Computed values

crystal & symmetry & functional & result \\
\hline
Bi$_2$SrS$_4$ & Cmcm, no. 63 & r2SCAN+rVV10 & shear modulus 27.2 GPa; Young's modulus 71.3 GPa; Poisson ratio 0.31; density 5.78 g/cm³; hydrostatic bulk modulus 62.9 GPa; universal anisotropy index 0.61 \\
C6H4BrNO & P21/c & r2SCAN+rVV10 & shear modulus 5.4 GPa; Young's modulus 14.2 GPa; Poisson ratio 0.31; density 2.05 g/cm³; hydrostatic bulk modulus 11.7 GPa; universal anisotropy index 5.5 \\
K$_2$Cd(SeO$_4$)$_2$·2H$_2$O & P$\bar{1}$, no. 2 & DFT (r2SCAN) & shear modulus 14.5 GPa; Young's modulus 38.1 GPa; Poisson ratio 0.32; density 3.42 g/cm³; hydrostatic bulk modulus 32.3 GPa; universal anisotropy index 1.4 \\
GaMoCo$_2$ & P4/mmm, no. 123 & DFT (r2SCAN) & shear modulus 104 GPa; Young's modulus 260 GPa; Poisson ratio 0.25; density 9.41 g/cm³; hydrostatic bulk modulus 171 GPa; universal anisotropy index 1.0 \\
C8H12N2O3 & P-1 & r2SCAN+rVV10 & shear modulus 4.6 GPa; Young's modulus 12.6 GPa; Poisson ratio 0.35; density 1.46 g/cm³; hydrostatic bulk modulus 13.1 GPa; universal anisotropy index 6.2 \\
Ag$_3$Mg$_9$Ca & C2/m, no. 12 & DFT (r2SCAN) & shear modulus 22.3 GPa; Young's modulus 57.9 GPa; Poisson ratio 0.30; density 3.43 g/cm³; hydrostatic bulk modulus 47.7 GPa; universal anisotropy index 0.72 \\
Fe$_7$Mo$_6$ & R$\bar{3}$m, no. 166 & DFT (r2SCAN) & shear modulus 91 GPa \\
AuPdTe$_4$ & P2/m, no. 10 & r2SCAN+rVV10 & shear modulus 28.3 GPa; Young's modulus 68.7 GPa; Poisson ratio 0.21; density 8.72 g/cm³; hydrostatic bulk modulus 35.9 GPa; universal anisotropy index 1.4 \\
Zn$_2$SrO$_3$ & Cmc2$_1$, no. 36 & DFT (r2SCAN) & shear modulus 29 GPa; Young's modulus 81 GPa \\
Mg$_2$Sc$_3$ & P4/mmm, no. 123 & DFT (r2SCAN) & shear modulus 27.6 GPa; Young's modulus 70.5 GPa; Poisson ratio 0.28; density 2.57 g/cm³; hydrostatic bulk modulus 52.9 GPa; universal anisotropy index 6.8 \\
Ir$_2$Rh$_5$Co & I4/mmm, no. 139 & DFT (r2SCAN) & shear modulus 167 GPa; Young's modulus 420 GPa; Poisson ratio 0.26; density 14.6 g/cm³; hydrostatic bulk modulus 286 GPa; universal anisotropy index 0.29 \\
TaPt2 & Cmcm & DFT (r2SCAN) & shear modulus 85 GPa; Young's modulus 231 GPa \\
C$_{18}$H$_{32}$N$_8$O$_2$ & P$\bar{1}$, no. 2 & r2SCAN+rVV10 & shear modulus 6.2 GPa; Young's modulus 16.3 GPa; Poisson ratio 0.31; density 1.31 g/cm³; hydrostatic bulk modulus 13.4 GPa; universal anisotropy index 3.6 \\
Ta$_2$Sr$_2$O$_7$ & Cmcm, no. 63 & DFT (r2SCAN) & shear modulus 77 GPa; Young's modulus 195 GPa \\
In$_5$MgS$_8$ & F$\bar{4}$3m, no. 216 & DFT (r2SCAN) & shear modulus 17.7 GPa; Young's modulus 48.8 GPa; Poisson ratio 0.38; density 4.37 g/cm³; hydrostatic bulk modulus 66.6 GPa; universal anisotropy index 1.4 \\
Hf2Mn5B4 & Fmmm & DFT (r2SCAN) & shear modulus 110 GPa; Young's modulus 272 GPa; Poisson ratio 0.24; density 9.04 g/cm³; hydrostatic bulk modulus 174 GPa; universal anisotropy index 0.57 \\